Computed values

Tl$_2$HgSiSe$_4$ in No. 121 | HSE06+SOC | intrinsic a-axis thermopower at 600 K 214 μV/K | intrinsic a-axis thermopower at 900 K 87 μV/K | thermopower S (undoped, c direction, 600 K) -886 μV/K | thermopower S (undoped, c direction, 900 K) -614 μV/K
BaAgP in No. 194 | r2SCAN+SOC (remark: The undoped crystal's own electrons and holes change the coefficient by 10 μV/K or more up to 10¹⁸ per cm³ at 600 K and up to 10¹⁹ at 900 K, and the second set's often at heavier doping and lower temperature too. Those values hang on the gap, and on giving electrons and holes the same relaxation time. r2SCAN usually makes a gap too narrow. HSE06 gives these bands a gap of 0.74 eV) | intrinsic a-axis thermopower at 300 K 304 μV/K | intrinsic a-axis thermopower at 600 K 178 μV/K | intrinsic a-axis thermopower at 900 K 123 μV/K | thermopower S (undoped, c direction, 600 K) -48 μV/K
ZnGa2Te4 in P-42m | HSE06+SOC | intrinsic a-axis thermopower at 600 K -361 μV/K | intrinsic a-axis thermopower at 900 K -259 μV/K | thermopower S (undoped, c direction, 600 K) -500 μV/K | thermopower S (undoped, c direction, 900 K) -341 μV/K
Bi$_2$Te$_2$Se in No. 11 | r2SCAN+SOC (remark: The undoped crystal's own electrons and holes change the coefficient by 10 μV/K or more up to 10¹⁹ per cm³ at 300 K, up to 10²⁰ at 600 K and up to 10²¹ at 900 K, and the second set's often at heavier doping and lower temperature too. Those values, of which some even have their sign reversed, hang on the gap, and on giving electrons and holes the same relaxation time. r2SCAN usually makes a gap too narrow. HSE06 gives these bands a gap of 0.17 eV) | Seebeck coeff. (intrinsic, 3rd most conductive direction, 300 K) 37 μV/K | Seebeck coeff. (intrinsic, 3rd most conductive direction, 600 K) 23 μV/K | Seebeck coeff. (intrinsic, 3rd most conductive direction, 900 K) 47 μV/K
BiSbTe in No. 62 | r2SCAN+SOC (remark: The undoped crystal's own electrons and holes change the coefficient by 10 μV/K or more up to 10²⁰ per cm³ at 300 K, up to 10²⁰ at 600 K and up to 10²¹ at 900 K, and the second set's often at heavier doping and lower temperature too. Those values, of which some even have their sign reversed, hang on the overlap, and on giving electrons and holes the same relaxation time. r2SCAN can close a real gap. HSE06 gives these bands no gap) | thermopower S (undoped, c direction, 300 K) 46 μV/K | thermopower S (undoped, c direction, 600 K) 46 μV/K | thermopower S (undoped, c direction, 900 K) 29 μV/K
Ag$_2$MgGeS$_4$ in No. 31 | r2SCAN+SOC | intrinsic a-axis thermopower at 900 K -366 μV/K | Seebeck coefficient S$_b$ of the undoped material at 900 K -776 μV/K | thermopower S (undoped, c direction, 900 K) -764 μV/K
Y$_2$RhSbO$_7$ in No. 74 | r2SCAN+SOC | intrinsic a-axis thermopower at 900 K 266 μV/K | Seebeck coefficient S$_b$ of the undoped material at 900 K -477 μV/K | thermopower S (undoped, c direction, 900 K) -305 μV/K
MnP4 in Cc | r2SCAN+SOC (remark: The undoped crystal's own electrons and holes change the coefficient by 10 μV/K or more up to 10¹⁸ per cm³ at 600 K and up to 10¹⁹ at 900 K, and the second set's often at heavier doping and lower temperature too. Those values hang on the gap, and on giving electrons and holes the same relaxation time. r2SCAN usually makes a gap too narrow. HSE06 gives these bands a gap of 1.70 eV) | undoped Seebeck coefficient along the best-conducting direction at 600 K 512 μV/K | undoped Seebeck coefficient along the best-conducting direction at 900 K 380 μV/K | intrinsic Seebeck coefficient along the second most conductive axis at 600 K 185 μV/K | intrinsic Seebeck coefficient along the second most conductive axis at 900 K 114 μV/K | Seebeck coeff. (intrinsic, 3rd most conductive direction, 600 K) -316 μV/K | Seebeck coeff. (intrinsic, 3rd most conductive direction, 900 K) -210 μV/K
Zr2SeS3 in Pmn21 | r2SCAN+SOC (remark: The undoped crystal's own electrons and holes change the coefficient by 10 μV/K or more up to 10¹⁸ per cm³ at 900 K, and the second set's often at heavier doping and lower temperature too. Those values hang on the gap, and on giving electrons and holes the same relaxation time. r2SCAN usually makes a gap too narrow. HSE06 gives these bands a gap of 1.45 eV) | intrinsic a-axis thermopower at 600 K -122 μV/K | intrinsic a-axis thermopower at 900 K -134 μV/K | Seebeck coefficient S$_b$ of the undoped material at 600 K -417 μV/K | Seebeck coefficient S$_b$ of the undoped material at 900 K -268 μV/K | thermopower S (undoped, c direction, 600 K) 1032 μV/K | thermopower S (undoped, c direction, 900 K) 720 μV/K
SnAs$_4$Se$_7$ in No. 164 | r2SCAN+SOC (remark: The undoped crystal's own electrons and holes change the coefficient by 10 μV/K or more up to 10¹⁸ per cm³ at 300 K, up to 10¹⁹ at 600 K and up to 10²⁰ at 900 K, and the second set's often at heavier doping and lower temperature too. Those values, of which some even have their sign reversed, hang on the gap, and on giving electrons and holes the same relaxation time. r2SCAN usually makes a gap too narrow. HSE06 gives these bands a gap of 0.42 eV) | intrinsic a-axis thermopower at 300 K -206 μV/K | intrinsic a-axis thermopower at 600 K -117 μV/K | intrinsic a-axis thermopower at 900 K -91 μV/K
Sr$_2$Cu$_2$S$_3$ in No. 12 | HSE06+SOC | intrinsic Seebeck coefficient along the second most conductive axis at 900 K -1052 μV/K
YAgSn in P63mc | r2SCAN+SOC (remark: The undoped crystal's own electrons and holes change the coefficient by 10 μV/K or more up to 10²⁰ per cm³ at 300 K, up to 10²⁰ at 600 K and up to 10²¹ at 900 K, and the second set's often at heavier doping and lower temperature too. Those values, of which some even have their sign reversed, hang on the overlap, and on giving electrons and holes the same relaxation time. r2SCAN can close a real gap. HSE06 gives these bands no gap) | intrinsic a-axis thermopower at 300 K -14 μV/K | intrinsic a-axis thermopower at 600 K -25 μV/K | intrinsic a-axis thermopower at 900 K -28 μV/K | thermopower S (undoped, c direction, 300 K) -19 μV/K | thermopower S (undoped, c direction, 600 K) -33 μV/K | thermopower S (undoped, c direction, 900 K) -36 μV/K
Ca$_4$Cu$_3$Zn$_2$P$_5$ in No. 194 | HSE06+SOC | intrinsic a-axis thermopower at 300 K 554 μV/K | intrinsic a-axis thermopower at 600 K 302 μV/K | intrinsic a-axis thermopower at 900 K 205 μV/K
Ge4TeSe3 in Pmn21 | HSE06+SOC | Seebeck coefficient S of the undoped material at 600 K 260 μV/K | Seebeck coefficient S of the undoped material at 900 K 131 μV/K
NbIrSi in No. 62 | r2SCAN+SOC (remark: The undoped crystal's own electrons and holes change the coefficient by 10 μV/K or more up to 10²¹ per cm³ at 300 K, up to 10²¹ at 600 K and up to 10²¹ at 900 K, and the second set's often at heavier doping and lower temperature too. Those values, of which some even have their sign reversed, hang on the overlap, and on giving electrons and holes the same relaxation time. HSE06 gives these bands no gap) | thermopower S (undoped, c direction, 300 K) 11 μV/K | thermopower S (undoped, c direction, 600 K) 14 μV/K | thermopower S (undoped, c direction, 900 K) 10 μV/K
BaYCuSeS$_2$ in No. 63 | HSE06+SOC | intrinsic a-axis thermopower at 900 K -427 μV/K | Seebeck coefficient S$_b$ of the undoped material at 900 K -773 μV/K
KBa$_4$Sb$_3$O in No. 140 | r2SCAN+SOC (remark: The undoped crystal's own electrons and holes change the coefficient by 10 μV/K or more up to 10¹⁸ per cm³ at 900 K, and the second set's often at heavier doping and lower temperature too. Those values hang on the gap, and on giving electrons and holes the same relaxation time. r2SCAN usually makes a gap too narrow. HSE06 gives these bands a gap of 1.59 eV) | intrinsic a-axis thermopower at 600 K -782 μV/K | intrinsic a-axis thermopower at 900 K -575 μV/K | thermopower S (undoped, c direction, 600 K) -490 μV/K | thermopower S (undoped, c direction, 900 K) -373 μV/K
ordered ZrTe$_{0.5}$S$_{1.5}$ in No. 12 | r2SCAN+SOC (remark: The undoped crystal's own electrons and holes change the coefficient by 10 μV/K or more up to 10¹⁹ per cm³ at 300 K, up to 10²⁰ at 600 K and up to 10²⁰ at 900 K, and the second set's often at heavier doping and lower temperature too. Those values hang on the gap, and on giving electrons and holes the same relaxation time. r2SCAN usually makes a gap too narrow. HSE06 gives these bands a gap of 0.39 eV) | Seebeck coeff. (intrinsic, 3rd most conductive direction, 300 K) -318 μV/K | Seebeck coeff. (intrinsic, 3rd most conductive direction, 600 K) -276 μV/K | Seebeck coeff. (intrinsic, 3rd most conductive direction, 900 K) -253 μV/K
ScAgSn in No. 189 | HSE06+SOC | Seebeck coefficient S of the undoped material at 300 K -17 μV/K | Seebeck coefficient S of the undoped material at 600 K -15 μV/K | Seebeck coefficient S of the undoped material at 900 K -4 μV/K
ordered Cd$_{0.5}$Zn$_{0.5}$Se in No. 156 | HSE06+SOC | intrinsic a-axis thermopower at 900 K -644 μV/K | thermopower S (undoped, c direction, 900 K) -829 μV/K
BiRuTe in P21/c | r2SCAN+SOC (remark: The undoped crystal's own electrons and holes change the coefficient by 10 μV/K or more up to 10¹⁹ per cm³ at 600 K and up to 10²⁰ at 900 K, and the second set's often at heavier doping and lower temperature too. Those values, of which some even have their sign reversed, hang on the gap, and on giving electrons and holes the same relaxation time. r2SCAN usually makes a gap too narrow. HSE06 gives these bands a gap of 0.76 eV) | Seebeck coeff. (intrinsic, 3rd most conductive direction, 300 K) 290 μV/K | Seebeck coeff. (intrinsic, 3rd most conductive direction, 600 K) 147 μV/K | Seebeck coeff. (intrinsic, 3rd most conductive direction, 900 K) 57 μV/K
SrNb$_8$O$_{14}$ in No. 55 | r2SCAN+SOC (remark: The undoped crystal's own electrons and holes change the coefficient by 10 μV/K or more up to 10¹⁸ per cm³ at 300 K, up to 10²⁰ at 600 K and up to 10²¹ at 900 K, and the second set's often at heavier doping and lower temperature too. Those values, of which some even have their sign reversed, hang on the gap, and on giving electrons and holes the same relaxation time. r2SCAN usually makes a gap too narrow. HSE06 gives these bands a gap of 0.92 eV) | thermopower S (undoped, c direction, 300 K) -603 μV/K | thermopower S (undoped, c direction, 600 K) -384 μV/K | thermopower S (undoped, c direction, 900 K) -294 μV/K
InGa$_2$Sb$_3$ in No. 9 | r2SCAN+SOC (remark: The undoped crystal's own electrons and holes change the coefficient by 10 μV/K or more up to 10¹⁸ per cm³ at 300 K, up to 10¹⁹ at 600 K and up to 10¹⁹ at 900 K, and the second set's often at heavier doping and lower temperature too. Those values, of which some even have their sign reversed, hang on the gap, and on giving electrons and holes the same relaxation time. r2SCAN usually makes a gap too narrow. HSE06 gives these bands a gap of 0.40 eV) | Seebeck coefficient S of the undoped material at 300 K -160 μV/K | Seebeck coefficient S of the undoped material at 600 K -114 μV/K | Seebeck coefficient S of the undoped material at 900 K -142 μV/K
SrGa$_2$As$_2$ in No. 10 | r2SCAN+SOC (remark: The undoped crystal's own electrons and holes change the coefficient by 10 μV/K or more up to 10¹⁹ per cm³ at 900 K, and the second set's often at heavier doping and lower temperature too. Those values hang on the gap, and on giving electrons and holes the same relaxation time. r2SCAN usually makes a gap too narrow. HSE06 gives these bands a gap of 0.83 eV) | Seebeck coeff. (intrinsic, 3rd most conductive direction, 300 K) -564 μV/K | Seebeck coeff. (intrinsic, 3rd most conductive direction, 600 K) -386 μV/K | Seebeck coeff. (intrinsic, 3rd most conductive direction, 900 K) -345 μV/K
La$_2$Ag$_2$O$_2$TeSe in No. 99 | HSE06+SOC | thermopower S (undoped, c direction, 900 K) -955 μV/K
ZrSnTe$_4$ in No. 36 | HSE06+SOC | thermopower S (undoped, c direction, 300 K) 465 μV/K | thermopower S (undoped, c direction, 600 K) 270 μV/K | thermopower S (undoped, c direction, 900 K) 200 μV/K
AlAsS3 in C2/m | r2SCAN+SOC (remark: The undoped crystal's own electrons and holes change the coefficient by 10 μV/K or more up to 10¹⁸ per cm³ at 900 K, and the second set's often at heavier doping and lower temperature too. Those values hang on the gap, and on giving electrons and holes the same relaxation time. r2SCAN usually makes a gap too narrow. HSE06 gives these bands a gap of 1.98 eV) | Seebeck coefficient S of the undoped material at 900 K -505 μV/K